Computed values

HSE predicts that FeNiMg6O8 (No. 47) has a size of the largest magnetic moment inside any iron atomic sphere of 3.41 μ_B and a size of the largest magnetic moment inside any nickel atomic sphere of 1.66 μ_B.

r²SCAN gives Ti2ScN (No. 65) a D_calc of 4.25 g/cm³, a signed distance to the hull of all other phases (positive above) of 77 meV per atom, an E_coh of 5.57 eV atom⁻¹ and a DOS at EF of 0.88 per eV per atom.

r2SCAN+rVV10 predicts that Bi3La4Br (No. 139) has a magnetic moment per atom of 0.00 Bohr magnetons per atom.

r2SCAN + spin-orbit coupling predicts that holes in the valence band of ZrSc3Ag3S8 (No. 166) has a largest ratio of power factor to scattering time at 300 K of 29 ×10¹⁰ W/(m K² s), a largest ratio of power factor to scattering time at 600 K of 55 ×10¹⁰ W/(m K² s) and a largest ratio of power factor to scattering time at 900 K of 75 ×10¹⁰ W/(m K² s).